Task: estimate the DFT (r2SCAN) result for orthorhombic Cu2CdGeS2Se2 in #42.
Answer: conventional cell volume 683.8 Å³ and number of atoms in the cell 32

Task: estimate the DFT (r2SCAN) result for MgZn2SeTe2 in P3m1.
Answer: unit-cell volume 168.3 Å³ and number of atoms in the cell 6

Task: estimate the PBE+D3 result for SiO2 in Ima2 (remark: doubtful: it relaxed to a cell whose proportions differ from the given one's by over 8%).
Answer: unit cell volume (24 atoms) 403.9 Å³

Q: What does MACE-MPA-0+D3(BJ) (machine-learned potential) give for monoclinic KSbI4 in #12?
A: The unit cell volume is 517.6 Å³ and the number of atoms in the cell is 12.

Task: estimate the DFT (r2SCAN) result for La6RuIr2Pt in R3.
Answer: cell volume (hexagonal axes, Z = 3) 901.8 Å³

Task: estimate the CHGNet 0.3.0 (machine-learned potential) result for double hexagonal close-packed iron.
Answer: unit-cell volume (4 atoms) 40.81 Å³

Task: estimate the PET-MAD-S 1.6 (machine-learned potential) result for hexagonal V4ZnC2S in #187.
Answer: volume of the unit cell (8 atoms) 92.42 Å³

Task: estimate the DFT (r2SCAN) result for LiAgGa2 in P2/m.
Answer: unit cell volume (12 atoms) 192.0 Å³ and volume per atom 16.00 Å³

Task: estimate the DFT-LDA result for Ti4CN3 in C2/m.
Answer: cell volume V 147.4 Å³ and number of formula units Z 2

Q: What does DFT (PBE) give for body-centered cubic niobium?
A: The volume of the unit cell (2 atoms) is 36.05 Å³ and the volume per atom is 18.03 Å³.

Task: estimate the r2SCAN+rVV10 result for rhombohedral barium lanthanum yttrium selenide (Ba3La3YSe8) in #166.
Answer: unit cell volume (hexagonal axes, Z = 3) 1475 Å³ and volume per atom 32.77 Å³

Task: estimate the PET-OMat-S (machine-learned potential) result for YNi4Ge in Cmmm.
Answer: unit cell volume 168.4 Å³, number of atoms in the cell 12 and volume per atom 14.04 Å³

Task: estimate the DFT (PBEsol) result for chalcopyrite magnesium silicon nitride.
Answer: cell volume V (Z = 4) 169.8 Å³

Task: estimate the SevenNet-0 (machine-learned potential) result for B20 manganese monosilicide.
Answer: cell volume V (8 atoms) 92.68 Å³

Task: estimate the SevenNet-0 (machine-learned potential) result for tetragonal bismuth oxyselenide in #139.
Answer: cell volume V (Z = 2) 190.8 Å³

Q: What does optB86b-vdW give for monoclinic SnGeSi6 in #8?
A: The conventional cell volume is 358.1 Å³ and the number of formula units Z is 2.